Q: What does DFT-r2SCAN give for Ag2GaBS4(102) in I-4 (S termination above Ag2GaBS, from the bulk band edges)?
A: The surface electron affinity χ is 3.8 eV.

Q: What does r²SCAN+rVV10 give for K3TbCl6 in P21/c?
A: The energy spacing of the two uppermost valence bands is 0.00 eV.

Q: What does DFT-PBEsol give for ScCu2Co in P4/mmm (at the lattice parameters of ScIr2Co)?
A: The average distance from each atom to its closest neighbor is 2.692 Å and the mean Cu-site bond distance (CN = 12) is 2.702 Å.

Task: estimate the r²SCAN+rVV10 result for C16H10O6 in P21/c.
Answer: average net Bader charge per C atom 0.32 e, average net Bader charge per H atom 0.20 e and average net Bader charge per O atom -1.18 e

Q: What does r²SCAN+rVV10 give for Mg2Ga2Se2S3 in P-3m1?
A: The bulk modulus K is 43 GPa.

Task: estimate the r²SCAN+U result for Co2IrO6(101) in P42/mnm (O termination above Co, O and O).
Answer: work function φ 5.7 eV

Q: What does PBEsol+SOC give for a neutral Ta antisite on the Na site (4-fold site) in NaTaO3 in Cmcm (cell size N_atoms = 40) (remark: doubtful: the moment doesn't fit the electron count, so bands are partly filled on this k-mesh)?
A: The total magnetization of the cell is 1.742 μ_B, the maximum spin magnetic moment on a single atom is 1.096 μ_B and the largest magnitude of the atomic orbital moment μ_L is 0.289 μ_B.

Q: What does DFT-r2SCAN give for Fe3Al4 in C2/m?
A: The log-log slope of magnetic moment versus volume is 0.94 and the K is 131 GPa.

Task: estimate the rMS-RPBEl result for CdHg3ZnSe5 in Imm2 (remark: doubtful: it includes the strain energy of another functional's geometry).
Answer: formation energy per atom -0.3 eV per atom

Q: What does DFT-r2SCAN give for Pd6CuGa2 in P42/mnm?
A: The Ga quadrupolar coupling magnitude is 6.84 MHz and the max. NQR freq. (Ga) is 3.46 MHz.

Q: What does r²SCAN+rVV10 give for C16H24CoN2O14S2 in P-1?
A: The m_e* (5° from [110]) is 3.2 mₑ and the electron effective mass along [1−10] is 4.4 mₑ.

Q: What does DFT-r2SCAN give for Sc3PuS4 in R-3m?
A: The μ_0M_s is 0.44 T and the DOS spin polarization at E_F is 37 %.